Calculated properties

Pd₂Ta (C2/m) by mBEEF -> volume of the unit cell (Z = 2) 91.21 Å³, volume per atom 15.20 Å³
Ga6P3AsSb2 (Pm) by DFT-PBEsol -> volume of the unit cell (12 atoms) 278.0 Å³, volume per atom 23.16 Å³
BaSnO3 (Pnma) by DFT-r2SCAN -> volume of the unit cell 365.6 Å³, number of formula units Z 4, volume per atom 18.28 Å³
VTiO₄ (I4̄m2) by CHGNet 0.3.0 (machine-learned potential) -> volume of the unit cell (Z = 2) 139.8 Å³
Ag₂SrBaS₂Se (Cm) by vdW-DF3-opt2 -> volume of the unit cell 369.0 Å³, number of formula units Z 2, volume per atom 26.36 Å³
Sc₆BiSe₅ (C2/m) by DFT-r2SCAN -> volume of the unit cell (24 atoms) 514.8 Å³, volume per atom 21.45 Å³
TiPt₂Ni₂Si₃ (P2) by DFT-r2SCAN -> volume of the unit cell 105.7 Å³, number of atoms in the cell 8
cobaltous sulfide (CoS) (F4̄3m) by DFT-r2SCAN -> volume of the unit cell 119.3 Å³, number of atoms in the cell 8, volume per atom 14.92 Å³
Na₂Rb₃I₅ (Immm) by DFT-HSE06 -> volume of the unit cell (20 atoms) 851.3 Å³
Al₃In₂As₃Sb₂ (Imm2) by DFT-r2SCAN -> volume of the unit cell 549.8 Å³, number of atoms in the cell 20
C₁₂H₁₂Br₄N₂O₄ (C2/c) by r2SCAN+rVV10 -> volume of the unit cell (Z = 4) 1534 Å³
B2 rhodium aluminide (Pm3̄m) by DFT-r2SCAN -> volume of the unit cell 26.42 Å³, number of atoms in the cell 2
Bi₂LaSrS₄F₂ (P4mm) by DFT-r2SCAN -> volume of the unit cell 223.0 Å³, number of formula units Z 1
ZnPdLa₂ (Amm2) by DFT-PBEsol -> volume of the unit cell (Z = 2) 202.5 Å³, volume per atom 25.31 Å³
Al₄Ag₄Cu (I4/mmm) by PET-OMat-S (machine-learned potential) -> volume of the unit cell (18 atoms) 291.3 Å³, volume per atom 16.18 Å³
BiPbRh (Fmmm) by DFT-r2SCAN -> volume of the unit cell 545.3 Å³, number of formula units Z 8
wurtzite indium mononitride by DFT-PBE -> volume of the unit cell 63.92 Å³, number of atoms in the cell 4
Bi2CdPdO6 (R3) by vdW-DF3-opt2 -> volume of the unit cell (hexagonal axes, Z = 3) 414.9 Å³
Ruddlesden-Popper MoSr₂O₄ by DFT-PBEsol -> volume of the unit cell (Z = 2) 193.3 Å³
Rh₃ZrGe₂ (P6₃/mmc) by DFT-PBEsol -> volume of the unit cell (12 atoms) 180.4 Å³
InPdU (P6̄2m) by DFT-r2SCAN -> volume of the unit cell 202.4 Å³, number of atoms in the cell 9
alpha-CsPbI3 (Pm-3m) by PBE+D3 -> volume of the unit cell 252.4 Å³, number of formula units Z 1
Zn₂GaZr (I4/mmm) by PET-OMAD-S (machine-learned potential) -> volume of the unit cell (Z = 2) 132.1 Å³
AgScSe₂ (P4̄2₁m) by r2SCAN+D3(BJ)-ATM -> volume of the unit cell 172.6 Å³, number of atoms in the cell 8
RbSiH3 (P21/m) by PET-OMAD-S (machine-learned potential) -> volume of the unit cell 169.7 Å³, number of formula units Z 2, volume per atom 16.97 Å³
C15 Zn₂Hf by RPBE -> volume of the unit cell 405.8 Å³, number of atoms in the cell 24
Ta₂TiGe₆ (C222) by optPBE-vdW -> volume of the unit cell 296.2 Å³, number of formula units Z 2
Ti₆HfN₇ (I4/mmm) by DFT-PBEsol -> volume of the unit cell 270.6 Å³, number of formula units Z 2
SrPbSTe (R3m) by DFT-PBEsol -> volume of the unit cell (hexagonal axes) 365.1 Å³, number of atoms in the cell 12
IrNiFe₂TaTi₃As₄ (Pmm2) by DFT-r2SCAN -> volume of the unit cell (12 atoms) 184.6 Å³, volume per atom 15.38 Å³
Y₂Rb₂NF₅ (P4/mmm) by DFT-r2SCAN -> volume of the unit cell (Z = 1) 179.2 Å³
Al₄Pd₂HfSc (Amm2) by DFT-r2SCAN -> volume of the unit cell 271.0 Å³, number of atoms in the cell 16, volume per atom 16.94 Å³